DFT results

Task: estimate the r2SCAN meta-GGA result for fluorite-type AmO₂.
Answer: Bader volume averaged over Am sites 15.1 Å3 and Bader volume averaged over O sites 11.9 Å3

Task: estimate the r2SCAN meta-GGA result for Zr₅MnBi₃ (space group P6̄2m).
Answer: Bader volume averaged over Zr sites 17.7 Å3, Bader volume averaged over Mn sites 19.5 Å3 and Bader volume averaged over Bi sites 30.9 Å3

Task: estimate the r²SCAN+U result for FrNiAlF₆ (space group Imma).
Answer: Bader volume averaged over Fr sites 37.9 Å3, Bader volume averaged over Ni sites 8.7 Å3, Bader volume averaged over Al sites 3.0 Å3 and Bader volume averaged over F sites 13.4 Å3

Q: What does r2SCAN meta-GGA give for CsNa₂Y₂(BO₃)(PO₄)₂ (space group Cmcm)?
A: The Bader volume averaged over Cs sites is 37.8 Å3, the Bader volume averaged over Na sites is 8.4 Å3, the Bader volume averaged over Y sites is 12.3 Å3, the Bader volume averaged over B sites is 1.6 Å3, the Bader volume averaged over P sites is 2.8 Å3 and the Bader volume averaged over O sites is 17.1 Å3.

Q: What does r2SCAN meta-GGA give for Y2WO4(TeO3)2 (space group C2/c)?
A: The Bader volume averaged over Y sites is 12.4 Å3, the Bader volume averaged over W sites is 9.1 Å3, the Bader volume averaged over Te sites is 16.3 Å3 and the Bader volume averaged over O sites is 13.3 Å3.

Task: estimate the r2SCAN meta-GGA result for YRh2Ga3 (space group P6/mmm).
Answer: Bader volume averaged over Y sites 16.3 Å3, Bader volume averaged over Rh sites 19.2 Å3 and Bader volume averaged over Ga sites 15.6 Å3

Q: What does r²SCAN+U give for Mn2CrV3(PO4)6 (space group P1)?
A: The Bader volume averaged over Mn sites is 11.5 Å3, the Bader volume averaged over Cr sites is 7.6 Å3, the Bader volume averaged over V sites is 7.1 Å3, the Bader volume averaged over P sites is 2.8 Å3 and the Bader volume averaged over O sites is 15.1 Å3.

Q: What does r²SCAN+rVV10 give for Fr₂KInBi₂ (space group Ibam)?
A: The Bader volume averaged over Fr sites is 50.7 Å3, the Bader volume averaged over K sites is 23.1 Å3, the Bader volume averaged over In sites is 28.0 Å3 and the Bader volume averaged over Bi sites is 57.9 Å3.